| crystal | space group | case | theory | remark | result | expt. |
|---|---|---|---|---|---|---|
| CsNbO$_{2}$F$_{2}$ | Amm2 | - | r2SCAN meta-GGA | - | density 4.73 g/cm³; cohesive energy 5.54 eV/atom | - |
| BaPd$_{3}$Ga$_{2}$ | P6/mmm | - | r2SCAN meta-GGA | - | net moment 0.00 μB per atom | - |
| GdCrO3 | Imma | - | r²SCAN+U | - | density 7.65 g/cm³ | GdCrO3 (perovskite, Pnma): density = 7.662 g/cm³ (from unit-cell volume) |
| URh₂Si₂ | I4/mmm | - | r2SCAN meta-GGA | - | energy of formation -0.98 eV per atom | - |
| calcium orthotellurate | P2$_{1}$/c | - | r2SCAN meta-GGA | - | density 4.40 g/cm³; energy above competing phases -72 meV/atom; cohesive energy 5.17 eV/atom | - |
| CaMg$_{2}$SbAs | P3m1 | periodic 3/3 multilayer | DFT (PBEsol) | - | calculated band gap 0.74 eV | - |
| CrVO$_{3}$ | R3c | double counting: following, kelvin: 600 | PBEsol+DMFT at 600 K, paramagnetic | - | gap of the paramagnet by DMFT 0.9 eV; paramagnet's largest lasting local moment along one axis by DMFT 2.9 μB; largest instantaneous local moment along one axis by DMFT 3.02 μB | - |
| ordered Nb$_{0.75}$Ta$_{0.25}$N | P$\bar{6}$m2 | - | r2SCAN meta-GGA | without LO-TO splitting | top optical phonon 674 cm⁻¹ | - |
| ordered Mg$_{0.5}$Zn$_{0.5}$O | P$\bar{4}$m2 | biaxially strained by -2% in the (100) plane | CHGNet 0.3.0 (machine-learned potential) | - | energy relative to the unstrained cell 5.100 meV/atom; mean in-plane stress, positive in tension -3.261 GPa | - |
| MgBe2N2 | P-3m1 | - | DFT (PBEsol) | - | lowest optical phonon at the zone centre (negative if imaginary) 323.5 cm⁻¹; mean lattice thermal conductivity at 300 K 41.18 W/(m K); lattice thermal conductivity across the c axis at 300 K 47.42 W/(m K); lattice thermal conductivity along the c axis at 300 K 28.68 W/(m K); mean lattice thermal conductivity at 300 K with a single isotope of each element 43.19 W/(m K) | - |
| SbGaSe$_{2}$Te | - | nanosheet, 2L, parallel, top-layer Se over bottom-layer Te | PBE+D3(BJ) | - | binding energy of the two layers 0.303 J/m² | - |
| Ti$_{3}$BPb | Pm$\bar{3}$m | - | DFT-LDA | - | energy of formation -0.40 eV per atom | - |
| lithium zinc thiophosphate | I$\bar{4}$ | ion: Li, by: interstitial | the learned potential PET-MAD (on structures that it relaxed and DFT didn't) | - | migration barrier for interstitial Li, by a learned potential 0.52 eV; migration barrier for interstitial Li in all three directions, by a learned potential 0.52 eV | - |
| MgIrCuSn | F-43m | wavelength: 740, thickness: 10 | r²SCAN+rVV10, for the best-conducting or the mean polarisation | - | energy of the lowest plasmon for the best-conducting or the mean polarisation 17.86 eV | - |
| Pb3SnI8 | - | sheet | r²SCAN+D3(BJ) | - | ionization potential 6.11 eV | - |
| NbGeSb | P4/nmm | - | DFT (PBEsol) | - | resistivity times mean free path, ρλ (along c) 50.44 10⁻¹⁶ Ω m² | - |
| Tl$_{2}$PdF$_{4}$ | P4/mmm | - | HSE06 hybrid DFT | - | calculated band gap 3.01 eV | - |
| rock-salt SrO | Fm-3m | - | HSE06 hybrid DFT | - | calculated least direct gap 4.89 eV | smallest direct gap = 5.79 eV (NaCl type, single crystal, 2 K, direct gap at X point) |
| CsSrBrCl$_{2}$ | Cmcm | - | HSE06 hybrid DFT | - | calculated band gap 6.09 eV | - |
| ordered Sc$_{0.5}$Ga$_{0.5}$N | R$\bar{3}$m | - | HSEsol | - | calculated smallest direct gap 2.394 eV | - |
| V$_{5}$S$_{4}$ | I4/m | - | r2SCAN meta-GGA | the magnetic order is undecided | size of the spin polarisation at Fermi level 7 % | - |
| CaCu$_{4}$Be | P$\bar{6}$m2 | - | r2SCAN meta-GGA | - | net moment 0.00 μB per atom | - |
| KMnH$_{3}$ | Cmcm | - | r2SCAN meta-GGA | - | density 1.90 g/cm³; energy above competing phases 45 meV/atom; cohesive energy 2.37 eV/atom | - |
| SrMgSi | P4/nmm | - | r2SCAN meta-GGA | - | density 3.00 g/cm³; energy above competing phases -92 meV/atom; cohesive energy 3.20 eV/atom; states at Fermi level 0.03 per eV per atom | - |
| hafnium nitride | Pm$\bar{3}$m | - | r2SCAN meta-GGA | - | largest atomic moment 0.24 μB; magnetisation 0.08 T; size of the spin polarisation at Fermi level 41 %; lead of parallel spins over the best other order 10 meV per magnetic atom | - |
| Co$_{3}$PtN | P6$_{3}$/mmc | - | r2SCAN meta-GGA | - | largest atomic moment 1.81 μB; magnetisation 0.00 T; size of the spin polarisation at Fermi level 0.0 %; lead of parallel spins over the best other order -39 meV per magnetic atom | - |
| AlWC2 | P-6m2 | - | DFT (PBE) | - | calculated band gap 0.00 eV | - |
| t-selenium | - | uniaxially strained by +3% along [11$\bar{2}$0], zero transverse strain | HSE06@PBE | - | calculated band gap 1.08 eV | unstrained Se (P3121): band gap = 1.8 eV (0 K) |
| ordered Hg$_{0.75}$Cd$_{0.25}$Se | I$\bar{4}$2m | - | r²SCAN+rVV10 | - | density 7.41 g/cm³; energy above competing phases 22 meV/atom; cohesive energy 2.15 eV/atom | - |
| β-lithium aluminide | - | - | DFT (PBEsol) | - | density of states within about 0.2 eV of the Fermi level 0.180 states/eV per atom; mean Fermi velocity 5.512 10⁵ m/s; Drude plasma energy (mean over directions) 3.016 eV; resistivity times mean free path, ρλ (mean over directions) 31.23 10⁻¹⁶ Ω m² | - |
| Li$_{3}$Sc$_{3}$Nb$_{2}$C$_{4}$ | P$\bar{3}$m1 | - | r2SCAN meta-GGA | - | volume 15.7 Å³ per atom | - |
| SrCo(TeO3)2 | P21/c | - | r²SCAN+U | - | density 5.69 g/cm³ | - |